Simulation summary

HfCu$_2$Zn$_{10}$ (Fmmm)
functional: DFT (r2SCAN)
reflectance at 450 nm: 55 %
reflectance at 550 nm: 54 %
reflectance at 633 nm: 56 %
reflectance at 650 nm: 57 %

Mg$_4$In$_3$Sn (Pmma)
functional: DFT (r2SCAN)
reflectance at 450 nm: 84 %
reflectance at 550 nm: 79 %
reflectance at 633 nm: 80 %
reflectance at 650 nm: 80 %

ZrPt$_5$As (P4/mmm)
functional: DFT (r2SCAN)
reflectance at 450 nm: 61 %
reflectance at 550 nm: 56 %
reflectance at 633 nm: 55 %
reflectance at 650 nm: 54 %

Ta$_2$NiTe$_6$ (C2/m)
functional: r²SCAN+rVV10
reflectance at 450 nm: 37 %
reflectance at 550 nm: 38 %
reflectance at 633 nm: 42 %
reflectance at 650 nm: 42 %

Hf$_2$TaIr (P4/mmm)
functional: DFT (r2SCAN)
reflectance at 450 nm: 44 %
reflectance at 550 nm: 53 %
reflectance at 633 nm: 60 %
reflectance at 650 nm: 62 %

Zr$_2$RhGe (Pmc2$_1$)
functional: DFT (r2SCAN)
reflectance at 450 nm: 51 %
reflectance at 550 nm: 56 %
reflectance at 633 nm: 57 %
reflectance at 650 nm: 57 %

PrNiIn4 (Cmcm)
functional: DFT (r2SCAN)
reflectance at 450 nm: 60 %
reflectance at 550 nm: 61 %
reflectance at 633 nm: 59 %
reflectance at 650 nm: 59 %

ScMg$_2$ZrAg$_2$Au$_2$ (P-4m2)
functional: DFT (r2SCAN)
reflectance at 450 nm: 41 %
reflectance at 550 nm: 48 %
reflectance at 633 nm: 52 %
reflectance at 650 nm: 52 %

HfRh$_3$Al$_2$ (P4/mmm)
functional: DFT (r2SCAN)
reflectance at 450 nm: 44 %
reflectance at 550 nm: 55 %
reflectance at 633 nm: 55 %
reflectance at 650 nm: 55 %

Heusler Ni$_2$VGa
functional: DFT (r2SCAN)
reflectance at 450 nm: 62 %
reflectance at 550 nm: 55 %
reflectance at 633 nm: 50 %
reflectance at 650 nm: 48 %

La2NiCuZn4 (Amm2)
functional: DFT (r2SCAN)
reflectance at 450 nm: 57 %
reflectance at 550 nm: 61 %
reflectance at 633 nm: 59 %
reflectance at 650 nm: 59 %

Cu2Ag5 (C2/m)
functional: DFT (r2SCAN)
reflectance at 450 nm: 63 %
reflectance at 550 nm: 81 %
reflectance at 633 nm: 92 %
reflectance at 650 nm: 93 %

Sc$_3$AlO (Cmmm)
functional: DFT (r2SCAN)
reflectance at 450 nm: 51 %
reflectance at 550 nm: 51 %
reflectance at 633 nm: 51 %
reflectance at 650 nm: 50 %

Mg$_6$PdCu (I4/mmm)
functional: DFT (r2SCAN)
reflectance at 450 nm: 81 %
reflectance at 550 nm: 78 %
reflectance at 633 nm: 78 %
reflectance at 650 nm: 78 %

La$_5$Cu$_2$Au$_3$Al$_{15}$ (I4mm)
functional: DFT (r2SCAN)
reflectance at 450 nm: 55 %
reflectance at 550 nm: 57 %
reflectance at 633 nm: 60 %
reflectance at 650 nm: 60 %

SnAs$_2$Po$_4$ (R-3m)
functional: r²SCAN+rVV10
reflectance at 450 nm: 87 %
reflectance at 550 nm: 87 %
reflectance at 633 nm: 86 %
reflectance at 650 nm: 86 %

YMg$_2$Zn$_2$ (I4/mmm)
functional: DFT (r2SCAN)
reflectance at 450 nm: 51 %
reflectance at 550 nm: 64 %
reflectance at 633 nm: 69 %
reflectance at 650 nm: 69 %

YPtP (P63/mmc)
functional: DFT (r2SCAN)
reflectance at 450 nm: 36 %
reflectance at 550 nm: 40 %
reflectance at 633 nm: 40 %
reflectance at 650 nm: 41 %

BaInBi$_4$ (F-43m)
functional: r²SCAN+rVV10
reflectance at 450 nm: 59 %
reflectance at 550 nm: 65 %
reflectance at 633 nm: 61 %
reflectance at 650 nm: 63 %

LaZnSn (P6$_3$/mmc)
functional: DFT (r2SCAN)
reflectance at 450 nm: 44 %
reflectance at 550 nm: 40 %
reflectance at 633 nm: 45 %
reflectance at 650 nm: 48 %

YbPb (P4/mmm)
functional: DFT (r2SCAN)
reflectance at 450 nm: 51 %
reflectance at 550 nm: 55 %
reflectance at 633 nm: 65 %
reflectance at 650 nm: 67 %

YAuZn11 (C2/m)
functional: DFT (r2SCAN)
reflectance at 450 nm: 65 %
reflectance at 550 nm: 62 %
reflectance at 633 nm: 64 %
reflectance at 650 nm: 65 %

CaRhPt$_2$B (P4/mmm)
functional: DFT (r2SCAN)
reflectance at 450 nm: 60 %
reflectance at 550 nm: 61 %
reflectance at 633 nm: 59 %
reflectance at 650 nm: 59 %

MoRh$_2$Pt$_6$ (P4$_2$/mnm)
functional: DFT (r2SCAN)
reflectance at 450 nm: 73 %
reflectance at 550 nm: 76 %
reflectance at 633 nm: 77 %
reflectance at 650 nm: 77 %